DFT results

Calculations on MoSe3 (Cmcm) with PBEsol+DMFT yield an electronic heat capacity coefficient of 5.780 mJ/(mol K²). Calculations on CrWPt8Pd2 (Fmmm) with PBEsol+DMFT yield an electronic heat capacity coefficient of 54.06 mJ/(mol K²). With PBEsol+DMFT, we obtain for CrIr4 (I4/m) an electronic heat capacity coefficient of 13.930 mJ/(mol K²). Calculations on Ca2RhPt3 (R-3m) (+2.25% shear strain between [1-100] and [0001]) with PBEsol+DMFT yield an electronic heat capacity coefficient of 5.070 mJ/(mol K²). Calculations on V4W (I4/m) with PBEsol+DMFT yield an electronic heat capacity coefficient of 19.980 mJ/(mol K²). With PBEsol+DMFT, we obtain for Fe2CoNi3 (P-3m1) an electronic heat capacity coefficient of 107.28 mJ/(mol K²). Calculations on tetragonal Co4PtAl5 (#123) (+3.38% [110]/[001] shear strain) with PBEsol+DMFT yield an electronic heat capacity coefficient of 8.58 mJ/(mol K²). With PBEsol+DMFT, we obtain for Hf3Cr3AsP2 (P-62m) an electronic heat capacity coefficient of 20.790 mJ/(mol K²).